Calculated properties

formula	method	remark	result
a-Al₂O₃–crystalline Ti₃WN₄ interface, with 7 interfacial O atoms per nm²	DFT (r2SCAN)	a learned potential made the glass; this method failed its lab check	WF_eff 5.821 eV
a-Al₂O₃–crystalline AuIr interface	DFT (r2SCAN)	a learned potential made the glass; this method failed its lab check	WF_eff 5.378 eV
crystalline Tc3Nb on amorphous ZrO2	DFT (r2SCAN)	a learned potential made the glass; this method failed its lab check	WF_eff 3.988 eV
a-HfO₂–crystalline Ta₃TiC₄ interface, with 4.5 interfacial O atoms per nm²	DFT (r2SCAN)	a learned potential made the glass; this method failed its lab check	WF_eff 5.827 eV
a-Al₂O₃–largely disordered LuW interface, with 4.5 interfacial O atoms per nm²	DFT (r2SCAN)	a learned potential made the glass; this method failed its lab check	WF_eff 3.496 eV
crystalline Hf on amorphous HfO2 with 7 O/nm² between them	DFT (r2SCAN)	a learned potential made the glass; this method failed its lab check	WF_eff 3.540 eV
a-HfSiO₄–Tl₃W interface	DFT (r2SCAN)	a learned potential made the glass; this method failed a lab check: effective work function on HfO₂	WF_eff 4.005 eV
a-SiO₂–IrMo interface	DFT (r2SCAN)	a learned potential made the glass	WF_eff 4.358 eV; work function of the separated electrode 4.372 eV